* Ca2ZnNAs in P21/m: r2SCAN conventional cell volume 196.6 Å³, number of atoms in the cell 10
* Rb2PdBrCl2I in Amm2, orthorhombic: PET-OMat-S (machine-learned potential) cell volume V 532.8 Å³, number of atoms in the cell 14, volume per atom 38.06 Å³
* Ruddlesden–Popper Cs2SnI2Cl2: r2SCAN+rVV10 cell volume V (Z = 2) 580.3 Å³, volume per atom 41.45 Å³
* Bi2O2Te (bismuth oxytelluride) in I4/mmm, tetragonal: SCAN+rVV10 unit cell volume (10 atoms) 200.8 Å³
* SnPtS4 in P-3m1: PET-OMAD-S+D3(BJ) (machine-learned potential) (remark: doubtful: it relaxed to a cell whose proportions differ from the given one's by over 8%) unit cell volume (Z = 1) 109.7 Å³
* Ho6CoTe2 in Amm2: r2SCAN conventional cell volume (18 atoms) 465.5 Å³
* Ta2Mo3 in I4/mmm, tetragonal: EAM (force field) cell volume V 164.7 Å³, number of atoms in the cell 10
* InAl3N2AsP in Pm, monoclinic: PBE unit cell volume (8 atoms) 137.5 Å³
* CoSn2 (cobalt distannide) in I4/mcm, tetragonal: HISS volume of the unit cell 207.8 Å³, number of atoms in the cell 12, volume per atom 17.32 Å³
* InGaSbAs in Pmm2, orthorhombic: PET-OMat-S (machine-learned potential) unit-cell volume (4 atoms) 119.4 Å³
* bct Sn in I4/mmm: PBE volume of the unit cell (2 atoms) 55.84 Å³, volume per atom 27.92 Å³
* Gd2EuPd9As6 in C2/m, monoclinic: PBE+U volume of the unit cell 668.9 Å³, number of formula units Z 2